Simulation summary

| crystal | space group | system | method | remark | result |
|---|---|---|---|---|---|
| ZrIrZn11 | C2/m | - | DFT (r2SCAN) | - | plasma frequency 4.03 eV; rms Fermi velocity 5.54 ×10⁵ m/s; resistivity times mean free path 17.9 ×10⁻¹⁶ Ω m²; lowest plasma frequency 3.72 eV; highest plasma frequency 4.21 eV; resistivity times mean free path along best axis 16.1 ×10⁻¹⁶ Ω m² |
| BaAu2In | R-3m | - | DFT (r2SCAN) | - | width of hyperbolic range 0.00 eV; mean interband ε2 from 800 to 2500 nm 22 |
| AlScGe2O7 | C2 | - | DFT (r2SCAN) | - | density 4.399 g/cm³; mean distance to the nearest neighbour 1.787 Å; lattice constant a 6.345 Å; lattice constant b 8.341 Å; lattice constant c 4.789 Å; β of the conventional cell 101.3 ° |
| CdMg2O3 | Cmc21 | - | DFT-PBEsol | doubtful | hole mass (harmonic mean over directions) 1.146 m_e |
| Sr3Fe2O5 | Immm | - | r2SCAN+U | without LO-TO splitting | highest zone-center phonon 567 cm⁻¹ |
| (013)-oriented CaAg2Si2 surface | Pmma | - | DFT (r2SCAN) | - | surface energy 0.89 J/m² |
| MgPd5Ga | P4/mmm | - | DFT (r2SCAN) | - | reflectance (450 nm) 54 %; reflectance (550 nm) 58 %; reflectance (633 nm) 59 %; reflectance (650 nm) 59 % |
| C11H11F3N2O3S | P-1 | - | r2SCAN+rVV10 | - | hole mass (at 5° from b) 15 m_e; hole mass (at 12° from a) 44 m_e |
| LaPtZnGa2 | Imm2 | - | DFT (r2SCAN) | - | quadrupole coupling size (Zn) 9.95 MHz; highest NQR line (Zn) 2.95 MHz |
| zinc oxide | R3m | - | r2SCAN+SOC | The undoped crystal's own electrons and holes change the coefficient by 10 μV/K or more up to 10¹⁸ per cm³ at 900 K, and the second set's often at heavier doping and lower temperature too. Those values hang on the gap, and on giving electrons and holes the same relaxation time. r2SCAN usually makes a gap too narrow. HSE06 gives these bands a gap of 2.47 eV | undoped Seebeck coefficient (900 K) -526 μV/K |
| Sr4Al6CrO16 | I-4m2 | - | DFT (r2SCAN) | has imaginary modes | most imaginary phonon frequency -67 cm-1; highest phonon frequency 1004 cm-1; highest longitudinal phonon frequency at gamma 992 cm-1 |
| Sc3IrZn3Ge2 | P-62m | - | PBEsol+SOC | - | superconducting gap 0.036 meV; London penetration depth 77 nm; coherence length 1400 nm; Sommerfeld coefficient with phonon enhancement 15 mJ/(K² mol of formula units); states of both spins at Fermi level 0.52 per eV per atom; plasma energy 3.0 eV |
| NiRu4Ir5 | P4/mmm | - | DFT (r2SCAN) | - | Curie temperature 44 K; mean field temperature 85 K; Curie Weiss temperature 85 K; magnon bandwidth 134 meV |
| C8H7N3OS | P21/c | - | r2SCAN+rVV10 | - | nearest neighbours (C–H) 1.08 Å; nearest neighbours (C–O) 1.23 Å; nearest neighbours (C–N) 1.31 Å; nearest neighbours (C–S) 1.75 Å |
| Zn2InGa2 | I4/mmm | - | DFT (r2SCAN) | - | elastic constant (C11) 87.9 GPa; elastic constant (C12) 46.2 GPa; elastic constant (C13) 34.9 GPa; elastic constant (C33) 134 GPa; elastic constant (C44) 32.7 GPa; elastic constant (C66) 11.4 GPa |
| CaMgF4 | C2/c | at 600 kelvin | DFT (r2SCAN) | - | lattice thermal conductivity (a) 2.8 W/(m K); lattice thermal conductivity (b) 2.1 W/(m K); lattice thermal conductivity (c) 2.8 W/(m K) |